First-principles data

DFT-r2SCAN predicts that KGeO6I (space group P312) has a unit cell volume (9 atoms) of 132.4 Å³.
DFT-PBEsol gives GaAlN2 (space group R-3m) a unit cell volume (hexagonal axes, 12 atoms) of 106.1 Å³.
PET-OMat-S (machine-learned potential) predicts that In3Ga5N7Sb (space group Pm) has a unit cell volume of 260.6 Å³, a number of formula units Z of 1 and a volume per atom of 16.29 Å³.
PET-MAD-S 1.6 (machine-learned potential) gives ScAlCO (space group P63mc) a unit cell volume of 92.81 Å³, a number of formula units Z of 2 and a volume per atom of 11.60 Å³.